{"compound": "AlWO₄", "space_group": "Cmmm", "method": "r²SCAN", "unit cell volume [Å³]": 118.8, "number of formula units Z": 2}
{"compound": "Al₃InN₂P₂", "space_group": "P3m1", "method": "HSE", "unit cell volume [Å³]": 131.6, "number of formula units Z": 1}
{"compound": "Li3SbO4", "space_group": "P-43n", "method": "r²SCAN", "conventional cell volume [Å³]": 175.9, "number of atoms in the cell": 16}
{"compound": "Ge₃C", "space_group": "P3m1", "method": "GFN1-xTB (tight binding)", "unit cell volume [Å³]": 147.1, "number of atoms in the cell": 8, "volume per atom [Å³]": 18.39}
{"compound": "Au2InSn3", "space_group": "P-4m2", "method": "HSE", "unit-cell volume (6 atoms) [Å³]": 149.2}
{"compound": "NaAcTe2", "space_group": "R-3m", "method": "r2SCAN+rVV10", "unit cell volume (hexagonal axes, 12 atoms) [Å³]": 436.0}
{"compound": "PbSi7C2Ge6", "space_group": "Imm2", "method": "MACE-MPA-0 (machine-learned potential)", "unit cell volume [Å³]": 624.6, "number of formula units Z": 2}
{"compound": "InCuBr₄", "space_group": "I4̄", "method": "PET-MAD-S 1.6 (machine-learned potential)", "cell volume (Z = 2) [Å³]": 378.0}
{"compound": "Mn₂Hf", "space_group": "P6₃/mmc", "method": "MACE-MPA-0 (machine-learned potential)", "cell volume V [Å³]": 170.4, "number of atoms in the cell": 12}
{"compound": "AgAl5Se8", "space_group": "F-43m", "method": "MS2", "volume of the conventional unit cell (56 atoms) [Å³]": 1209}
{"compound": "MnCoCaO₅", "space_group": "P1̄", "method": "r2SCAN+U", "unit cell volume (16 atoms) [Å³]": 182.1, "volume per atom [Å³]": 11.38}
{"compound": "CsTa₃O₁₂Se₂", "space_group": "P3̄m1", "method": "rev-vdW-DF2", "cell volume (Z = 1) [Å³]": 282.8}
{"compound": "Sn2GeTeSe3", "space_group": "P1", "method": "PET-OMat-S (machine-learned potential)", "unit-cell volume (Z = 1) [Å³]": 195.1}
{"compound": "NbZr₂N₃", "space_group": "Immm", "method": "HSE", "volume of the unit cell [Å³]": 136.9, "number of atoms in the cell": 12, "volume per atom [Å³]": 11.41}
{"compound": "Pt₃RhCoLa", "space_group": "Imma", "method": "HSE", "remark": "not the ground state", "unit-cell volume [Å³]": 432.4, "number of atoms in the cell": 24}
{"compound": "NaBaC8", "space_group": "Pmmm", "method": "r2SCAN+rVV10", "unit cell volume [Å³]": 114.4, "number of atoms in the cell": 10, "volume per atom [Å³]": 11.44}
{"compound": "IrW₂Ta₂", "space_group": "I4/mmm", "method": "MACE-MPA-0 (machine-learned potential)", "volume of the conventional unit cell (10 atoms) [Å³]": 165.1, "volume per atom [Å³]": 16.51}
{"compound": "Cs₆H₂ClF₃", "space_group": "Cm", "method": "r2SCAN+D3(BJ)", "unit-cell volume (24 atoms) [Å³]": 731.8}
{"compound": "GaAgSe₂", "space_group": "P3m1", "method": "HSE", "unit-cell volume (Z = 1) [Å³]": 87.96}
{"compound": "15R-ZnS", "space_group": "R3m", "method": "Stillinger-Weber (force field)", "unit cell volume (hexagonal axes, Z = 15) [Å³]": 592.5}
{"compound": "Hg₇STe₆", "space_group": "R3̄m", "method": "SevenNet-0 (machine-learned potential)", "volume of the conventional unit cell (hexagonal axes) [Å³]": 1179, "number of formula units Z": 3, "volume per atom [Å³]": 28.07}
{"compound": "Mn3GaC", "space_group": "Pm-3m", "method": "r²SCAN", "conventional cell volume (Z = 1) [Å³]": 62.95, "volume per atom [Å³]": 12.59}
{"compound": "CrHgF₆", "space_group": "R3̄", "method": "r²SCAN", "cell volume V (hexagonal axes) [Å³]": 324.4, "number of atoms in the cell": 24}
{"compound": "Ca₂Li₂SbAs", "space_group": "Pmm2", "method": "MACE-MPA-0 (machine-learned potential)", "unit cell volume (6 atoms) [Å³]": 142.5, "volume per atom [Å³]": 23.75}